Calculations on LaCr2Si2C [P4/mmm, no. 123] (-0.5% [001] uniaxial strain) with r2SCAN yield a lowest zone-center optical phonon frequency (negative if imaginary) of 161.7 cm⁻¹.
Calculations on NaAgOsBr6 [P-31c, no. 163] with r2SCAN+rVV10 shifted to the HSE06 gap yield a refractive index in the long-wavelength limit of 2.57, an ε_inf of 6.61, a real refractive index (589 nm) of 2.52, a Δn(λ → ∞) of 0.220, a birefringence value (Δn) at λ = 589 nm of 0.816 and a photon energy at which the direct absorption coefficient reaches 1 μm⁻¹ of 1.32 eV.